Simulation summary

Q: What does r²SCAN+rVV10 give for monoclinic Bi₃GaCs₆ in P2₁/m, no. 11?
A: The EFG tensor eigenvalue V_zz for Ga is 12.1 ×10²¹ V/m², the η of the EFG at Ga is 0.16, the abs(C_Q) for Ga is 49.9 MHz and the highest-frequency Ga NQR line is 25.1 MHz.

Task: estimate the r2SCAN meta-GGA result for tetragonal InV₂ in I4/mmm, no. 139.
Answer: EFG tensor eigenvalue V_zz for V 2.45 ×10²¹ V/m², η of the EFG at V 0.00, abs(C_Q) for V 3.08 MHz, highest-frequency V NQR line 0.660 MHz, EFG tensor eigenvalue V_zz for In -11.8 ×10²¹ V/m² and η of the EFG at In 0.00

Q: What does r²SCAN+rVV10 give for orthorhombic CuLaSrTe₂Se in Cmcm, no. 63?
A: The EFG tensor eigenvalue V_zz for Sr is -2.27 ×10²¹ V/m², the η of the EFG at Sr is 0.80, the abs(C_Q) for Sr is 16.7 MHz, the highest-frequency Sr NQR line is 2.64 MHz, the EFG tensor eigenvalue V_zz for La is -3.23 ×10²¹ V/m² and the η of the EFG at La is 0.06.

Q: What does r²SCAN+rVV10 give for orthorhombic ZrMnCsS₃ in Cmcm, no. 63?
A: The EFG tensor eigenvalue V_zz for Cs is 9.30 ×10²¹ V/m², the η of the EFG at Cs is 0.38, the abs(C_Q) for Cs is 0.772 MHz, the highest-frequency Cs NQR line is 0.163 MHz, the EFG tensor eigenvalue V_zz for Mn is -3.97 ×10²¹ V/m² and the η of the EFG at Mn is 0.19.

Q: What does r2SCAN meta-GGA give for tetragonal Ag₄SiO₄ in P4₂/n, no. 86?
A: The EFG tensor eigenvalue V_zz for Ag is -15.8 ×10²¹ V/m², the η of the EFG at Ag is 0.56, the EFG tensor eigenvalue V_zz for Si is 0.56 ×10²¹ V/m², the η of the EFG at Si is 0.00, the EFG tensor eigenvalue V_zz for O is 5.37 ×10²¹ V/m² and the η of the EFG at O is 0.73.

Task: estimate the r2SCAN meta-GGA result for rhombohedral CaSbF₆ in R-3, no. 148.
Answer: EFG tensor eigenvalue V_zz for Ca -0.47 ×10²¹ V/m², η of the EFG at Ca 0.14, abs(C_Q) for Ca 0.466 MHz, highest-frequency Ca NQR line 0.100 MHz, EFG tensor eigenvalue V_zz for Sb -0.69 ×10²¹ V/m² and η of the EFG at Sb 0.01

Task: estimate the r2SCAN meta-GGA result for pyrochlore Hg₂Cu₂SF₆.
Answer: EFG tensor eigenvalue V_zz for Cu -1.55 ×10²¹ V/m², η of the EFG at Cu 0.00, abs(C_Q) for Cu 8.24 MHz, highest-frequency Cu NQR line 4.12 MHz, EFG tensor eigenvalue V_zz for S 0.00 ×10²¹ V/m² and EFG tensor eigenvalue V_zz for F 8.81 ×10²¹ V/m²

Task: estimate the r2SCAN meta-GGA result for hexagonal SnBaGe₃O₉ in P-6c2, no. 188.
Answer: EFG tensor eigenvalue V_zz for Ba 13.9 ×10²¹ V/m², η of the EFG at Ba 0.00, abs(C_Q) for Ba 79.4 MHz, highest-frequency Ba NQR line 39.7 MHz, EFG tensor eigenvalue V_zz for Sn -0.76 ×10²¹ V/m² and η of the EFG at Sn 0.00

Q: What does r2SCAN meta-GGA give for rhombohedral ZnTe₆O₁₃ in R-3, no. 148?
A: The EFG tensor eigenvalue V_zz for Zn is 0.78 ×10²¹ V/m², the η of the EFG at Zn is 0.00, the abs(C_Q) for Zn is 2.31 MHz and the highest-frequency Zn NQR line is 0.693 MHz.

Task: estimate the r2SCAN meta-GGA result for tetragonal Ru₃V₂Ti in P4/mmm, no. 123.
Answer: EFG tensor eigenvalue V_zz for Ti 0.27 ×10²¹ V/m², η of the EFG at Ti 0.00, abs(C_Q) for Ti 1.63 MHz, highest-frequency Ti NQR line 0.350 MHz, EFG tensor eigenvalue V_zz for V -0.44 ×10²¹ V/m² and η of the EFG at V 0.00

Q: What does r²SCAN+rVV10 give for triclinic C₁₆H₁₂Cl₂CoN₈ in P-1, no. 2?
A: The EFG tensor eigenvalue V_zz for Co is 11.2 ×10²¹ V/m², the η of the EFG at Co is 0.24, the abs(C_Q) for Co is 113 MHz, the highest-frequency Co NQR line is 24.2 MHz, the EFG tensor eigenvalue V_zz for Cl is 36.0 ×10²¹ V/m² and the η of the EFG at Cl is 0.04.

Q: What does r2SCAN meta-GGA give for trigonal Sn₆PdSr₂ in P-3m1, no. 164?
A: The EFG tensor eigenvalue V_zz for Sr is 0.70 ×10²¹ V/m², the η of the EFG at Sr is 0.00, the abs(C_Q) for Sr is 5.20 MHz, the highest-frequency Sr NQR line is 0.866 MHz, the EFG tensor eigenvalue V_zz for Pd is -2.62 ×10²¹ V/m² and the η of the EFG at Pd is 0.00.

Task: estimate the r2SCAN meta-GGA result for monoclinic Cu₂BaH₄ in Cc, no. 9.
Answer: EFG tensor eigenvalue V_zz for Ba 9.64 ×10²¹ V/m², η of the EFG at Ba 0.29, abs(C_Q) for Ba 55.0 MHz and highest-frequency Ba NQR line 27.9 MHz

Task: estimate the r2SCAN meta-GGA result for orthorhombic Al₃GaIr₂ in Pmc2₁, no. 26.
Answer: EFG tensor eigenvalue V_zz for Ga -4.24 ×10²¹ V/m², η of the EFG at Ga 0.49, abs(C_Q) for Ga 17.5 MHz and highest-frequency Ga NQR line 9.10 MHz

Q: What does r2SCAN meta-GGA give for monoclinic NbSrCsO₄ in P2₁/m, no. 11?
A: The EFG tensor eigenvalue V_zz for Cs is -8.24 ×10²¹ V/m², the η of the EFG at Cs is 0.09, the abs(C_Q) for Cs is 0.683 MHz, the highest-frequency Cs NQR line is 0.146 MHz, the EFG tensor eigenvalue V_zz for Sr is -2.45 ×10²¹ V/m² and the η of the EFG at Sr is 0.89.

Task: estimate the r²SCAN+rVV10 result for orthorhombic NH₄BF₄ in Pnma, no. 62.
Answer: EFG tensor eigenvalue V_zz for N 0.196 ×10²¹ V/m², η of the EFG at N 0.97, abs(C_Q) for N 0.097 MHz, highest-frequency N NQR line 0.096 MHz, EFG tensor eigenvalue V_zz for B -0.025 ×10²¹ V/m² and η of the EFG at B 0.10

Task: estimate the r²SCAN+U result for orthorhombic MnMg₁₄LiO₁₆ in Pmmm, no. 47.
Answer: EFG tensor eigenvalue V_zz for Li 0.25 ×10²¹ V/m², η of the EFG at Li 0.37, abs(C_Q) for Li 0.237 MHz, highest-frequency Li NQR line 0.121 MHz, EFG tensor eigenvalue V_zz for Mn 3.53 ×10²¹ V/m² and η of the EFG at Mn 0.34

Q: What does r2SCAN meta-GGA give for orthorhombic Zn₂LaAsN in Cmcm, no. 63?
A: The EFG tensor eigenvalue V_zz for La is 6.03 ×10²¹ V/m², the η of the EFG at La is 0.27, the abs(C_Q) for La is 30.0 MHz, the highest-frequency La NQR line is 6.39 MHz, the EFG tensor eigenvalue V_zz for Zn is -6.79 ×10²¹ V/m² and the η of the EFG at Zn is 0.18.

Q: What does r2SCAN meta-GGA give for tetragonal MgCaSr₆ in I4/mmm, no. 139?
A: The EFG tensor eigenvalue V_zz for Ca is -0.01 ×10²¹ V/m², the EFG tensor eigenvalue V_zz for Mg is 0.94 ×10²¹ V/m², the η of the EFG at Mg is 0.00, the abs(C_Q) for Mg is 4.54 MHz and the highest-frequency Mg NQR line is 1.36 MHz.

Q: What does r²SCAN+rVV10 give for tetragonal Ra(OH)Br·2H₂O in P4/nmm, no. 129?
A: The EFG tensor eigenvalue V_zz for Ra is 1.02 ×10²¹ V/m², the η of the EFG at Ra is 0.00, the EFG tensor eigenvalue V_zz for Br is -2.98 ×10²¹ V/m², the η of the EFG at Br is 0.00, the abs(C_Q) for Br is 22.3 MHz and the highest-frequency Br NQR line is 11.1 MHz.

Task: estimate the r2SCAN meta-GGA result for orthorhombic PtVSi in Pnma, no. 62.
Answer: EFG tensor eigenvalue V_zz for V -1.68 ×10²¹ V/m², η of the EFG at V 0.73, abs(C_Q) for V 2.11 MHz, highest-frequency V NQR line 0.427 MHz, EFG tensor eigenvalue V_zz for Si 1.63 ×10²¹ V/m² and η of the EFG at Si 0.29

Q: What does r²SCAN+U give for monoclinic MnZnF₄ in P2₁/c, no. 14?
A: The EFG tensor eigenvalue V_zz for Zn is 1.83 ×10²¹ V/m², the η of the EFG at Zn is 0.34, the abs(C_Q) for Zn is 5.41 MHz, the highest-frequency Zn NQR line is 1.59 MHz, the EFG tensor eigenvalue V_zz for Mn is 3.24 ×10²¹ V/m² and the η of the EFG at Mn is 0.08.

Q: What does r²SCAN+U give for trigonal PtCoSbO₆ in P-31c, no. 163?
A: The EFG tensor eigenvalue V_zz for Co is 8.67 ×10²¹ V/m², the η of the EFG at Co is 0.00, the abs(C_Q) for Co is 88.1 MHz, the highest-frequency Co NQR line is 18.9 MHz, the EFG tensor eigenvalue V_zz for Sb is 7.61 ×10²¹ V/m² and the η of the EFG at Sb is 0.00.

Task: estimate the r²SCAN+U result for monoclinic NH₅VBP₂O₉ in P2₁/c, no. 14.
Answer: EFG tensor eigenvalue V_zz for N -0.79 ×10²¹ V/m², η of the EFG at N 0.76, abs(C_Q) for N 0.392 MHz, highest-frequency N NQR line 0.368 MHz, EFG tensor eigenvalue V_zz for V -8.29 ×10²¹ V/m² and η of the EFG at V 0.27

Q: What does r²SCAN+U give for Na2Co(CO3)2 in P-1?
A: The EFG tensor eigenvalue V_zz for Na is 0.035 ×10²¹ V/m², the η of the EFG at Na is 0.73, the abs(C_Q) for Na is 0.088 MHz, the highest-frequency Na NQR line is 0.048 MHz, the EFG tensor eigenvalue V_zz for Co is 9.31 ×10²¹ V/m² and the η of the EFG at Co is 0.40.

Q: What does r2SCAN meta-GGA give for Mg2SnO4 in P4122?
A: The EFG tensor eigenvalue V_zz for Sn is -4.43 ×10²¹ V/m² and the η of the EFG at Sn is 0.96.

Q: What does r2SCAN meta-GGA give for tetragonal RuFe₄Ta₅ in P4/mmm, no. 123?
A: The EFG tensor eigenvalue V_zz for Ru is -0.80 ×10²¹ V/m², the η of the EFG at Ru is 0.00, the abs(C_Q) for Ru is 8.89 MHz and the highest-frequency Ru NQR line is 2.67 MHz.

Q: What does r²SCAN+rVV10 give for monoclinic C₉H₃Co₂FO₆ in C2/c, no. 15?
A: The EFG tensor eigenvalue V_zz for Co is 10.4 ×10²¹ V/m², the η of the EFG at Co is 0.41, the abs(C_Q) for Co is 106 MHz, the highest-frequency Co NQR line is 22.3 MHz, the EFG tensor eigenvalue V_zz for F is 3.03 ×10²¹ V/m² and the η of the EFG at F is 0.39.

Q: What does r2SCAN meta-GGA give for tetragonal CaNa₂F₄ in I4₁/amd, no. 141?
A: The EFG tensor eigenvalue V_zz for Na is 0.85 ×10²¹ V/m², the η of the EFG at Na is 0.92, the abs(C_Q) for Na is 2.13 MHz, the highest-frequency Na NQR line is 1.20 MHz, the EFG tensor eigenvalue V_zz for Ca is 4.14 ×10²¹ V/m² and the η of the EFG at Ca is 0.00.

Q: What does r²SCAN+rVV10 give for RbSnCl3 in Pnma?
A: The EFG tensor eigenvalue V_zz for Rb is 4.33 ×10²¹ V/m², the η of the EFG at Rb is 0.29, the abs(C_Q) for Rb is 14.0 MHz, the highest-frequency Rb NQR line is 7.09 MHz, the EFG tensor eigenvalue V_zz for Sn is -15.8 ×10²¹ V/m² and the η of the EFG at Sn is 0.26.

Task: estimate the r2SCAN meta-GGA result for trigonal Al₈ScCa₃ in P3m1, no. 156.
Answer: EFG tensor eigenvalue V_zz for Sc 0.27 ×10²¹ V/m², η of the EFG at Sc 0.00, abs(C_Q) for Sc 1.42 MHz and highest-frequency Sc NQR line 0.304 MHz

Q: What does r²SCAN+rVV10 give for monoclinic Ca₃SrBa₂Te₆ in C2/m, no. 12?
A: The EFG tensor eigenvalue V_zz for Ba is -1.60 ×10²¹ V/m², the η of the EFG at Ba is 0.28, the abs(C_Q) for Ba is 9.10 MHz, the highest-frequency Ba NQR line is 4.61 MHz, the EFG tensor eigenvalue V_zz for Sr is -0.72 ×10²¹ V/m² and the η of the EFG at Sr is 0.43.